First-principles data

r2SCAN+rVV10 predicts that Ba₅Mg₂Sb₅F (Cmcm, No. 63) has an enthalpy of formation of -1.51 eV/atom.
DFT-r2SCAN predicts that the random-alloy phase of Sb₀.₇₅Bi₀.₂₅O₂ (C2/c, No. 15) has an enthalpy of formation of -1.40 eV/atom.
DFT-r2SCAN gives Nd₂BiO (P4/nmm, No. 129) an enthalpy of formation of -2.14 eV/atom.
r2SCAN+U predicts that CsCoF₃ (C2/m, No. 12) has an enthalpy of formation of -2.65 eV/atom.
r2SCAN+U+rVV10 predicts that MgCo2Cl6 (C2/m) has an enthalpy of formation of -1.35 eV/atom.
PET-MAD-S 1.6+D3(BJ) (machine-learned potential) gives LiGaTe₂ (lithium gallium telluride) (P4̄m2, No. 115) an enthalpy of formation of -0.73 eV/atom.
DFT-r2SCAN predicts that SrVOF₅ (Pbcm, No. 57) has an enthalpy of formation of -3.43 eV/atom.
DFT-r2SCAN predicts that Ca₂Pd₃Ge₄Si (P4̄m2, No. 115) has an enthalpy of formation of -0.57 eV/atom.
DFT-r2SCAN gives marcasite-type ruthenium diarsenide an enthalpy of formation of -0.45 eV/atom.
DFT-r2SCAN predicts that Hf₂Ta₂Ru (I4/mmm, No. 139) has an enthalpy of formation of -0.28 eV/atom.
r2SCAN+U gives CaYNiTaO6 (Pc) an enthalpy of formation of -3.13 eV/atom.
DFT-HSE06 predicts that Mn₃FeZn₂Al₂ (Fmmm, No. 69) (remark: doubtful) has an enthalpy of formation of -0.10 eV/atom.
DFT-PBEsol predicts that LiZrPdIn (P4̄3m, No. 215) has an enthalpy of formation of -0.50 eV/atom.
r2SCAN+rVV10 gives DyH₂Br (R3̄m, No. 166) an enthalpy of formation of -1.28 eV/atom.
BLYP gives Nb₆PdGa (Pm3̄, No. 200) (remark: doubtful: it includes the strain energy of another functional's geometry) an enthalpy of formation of -0.09 eV/atom.
DFT-PBEsol gives Cu₂InSn (Pmmn, No. 59) (initial structure: P21/m) an enthalpy of formation of -0.02 eV/atom.